compound, symmetry, system, theory, remark, result
ZnInGaO4, R3m, "Ir on In's site, in the growth that favours it most", r²SCAN with HSE06 band edges, -, formation energy with Fermi level at valence band top (charge +3) -2.67 eV; formation energy with Fermi level at valence band top (charge +2) -2.27 eV; formation energy with Fermi level at valence band top (charge +1) -1.24 eV; formation energy with Fermi level at valence band top (charge 0) 0.70 eV
Ag1 Ga1 La1 Mg1, F-43m, -, r²SCAN, -, "electrons per atom (filled shells, Ga 4s) 1.3; band centre from the Fermi level (filled shells, Ga 4s) -6.04 eV; electrons per atom (filled shells, Ga 4p) 2.5; band centre from the Fermi level (filled shells, Ga 4p) -1.83 eV"
Co2 Nb1 Ru3, P-6m2, -, rMS-RPBEl, -, volume 13.3 Å³ per atom
Ac1 O6 Pd1 Pt1, P-31c, -, r²SCAN, -, magnetisation 0.086 T; spin polarisation at Fermi level -78 %
Fe3C, P6322, -, PBEsol, -, density of states within about 0.4 eV of the Fermi level 0.833 states/eV per atom; spin polarisation near the Fermi level -28.57 %; largest spin moment on one atom 1.856 μB
Al12 Ca2 Pt7, P-6, -, r²SCAN, -, volume 16.9 Å³ per atom
perovskite BaZrS3, Pnma, electrons, r²SCAN + spin-orbit coupling, -, Seebeck coefficient at 900 K (doping 1e+18 per cm³) -684 μV/K; Seebeck coefficient at 900 K (doping 1e+19 per cm³) -488 μV/K; Seebeck coefficient at 900 K (doping 1e+20 per cm³) -293 μV/K; Seebeck coefficient at 900 K (doping 1e+21 per cm³) -112 μV/K
amorphous Fe67Zr15Si12Cu6, -, -, r²SCAN, a learned potential made the glass; some cells are partly ordered, harmonic heat capacity (100 K) 0.236 J/(g K); harmonic heat capacity (150 K) 0.315 J/(g K); harmonic heat capacity (200 K) 0.356 J/(g K); harmonic heat capacity (250 K) 0.379 J/(g K); harmonic heat capacity (300 K) 0.393 J/(g K); harmonic heat capacity (400 K) 0.407 J/(g K)